compound  symmetry  theory  result
orthorhombic GeO<sub>2</sub> (germania)  No. 72  rigid-ion Morse (force field)  conventional cell volume 535.3 Å³; number of formula units Z 12
monoclinic IrRhSi<sub>2</sub>  No. 11  OFR2  volume of the unit cell (8 atoms) 110.7 Å³
hexagonal Sc<sub>3</sub>CoAl<sub>3</sub>SiGe  No. 174  WC  unit cell volume 147.3 Å³; number of formula units Z 1
NaBe4As3  P4/mmm  MACE-MPA-0+D3(BJ) (machine-learned potential)  volume of the conventional unit cell 124.9 Å³; number of formula units Z 1
monoclinic CuBiTe  No. 15  HSE12  unit cell volume (24 atoms) 657.8 Å³
IrPt20Cu7Au4  P4/mmm  r²SCAN  cell volume (32 atoms) 472.6 Å³
HfZrO4  R-3m  SevenNet-0 (machine-learned potential)  cell volume (hexagonal axes) 200.3 Å³; number of atoms in the cell 18
InGa2BAs3P  Cm  GGA-PBEsol  unit cell volume (Z = 2) 332.7 Å³
wurtzite gallium(III) arsenide  No. 186  GFN1-xTB (tight binding)  cell volume 96.31 Å³; number of formula units Z 2; volume per atom 24.08 Å³
orthorhombic I (iodine)  No. 69  PBEsol+D3  volume of the conventional unit cell (8 atoms) 312.4 Å³
C8H16N2O4  P21/c  r2SCAN+rVV10  volume of the conventional unit cell (Z = 2) 471.6 Å³
monoclinic ScAl<sub>3</sub>GeO<sub>8</sub>  No. 8  GGA-PBEsol  unit-cell volume (Z = 2) 278.5 Å³; volume per atom 10.71 Å³
hexagonal KAlF<sub>4</sub> (potassium aluminum tetrafluoride)  No. 189  LDA  volume of the unit cell 231.3 Å³; number of formula units Z 3
cubic RuPdSi  No. 216  GGA-PBEsol  cell volume V (12 atoms) 175.4 Å³
rhombohedral CdGa<sub>2</sub>Te<sub>4</sub> (cadmium gallium telluride)  No. 166  HSE06+D3(BJ)  unit-cell volume (hexagonal axes, Z = 3) 629.3 Å³
monoclinic BiSb<sub>3</sub>O<sub>2</sub>Se<sub>4</sub>  No. 8  r²SCAN  volume of the conventional unit cell 482.7 Å³; number of atoms in the cell 20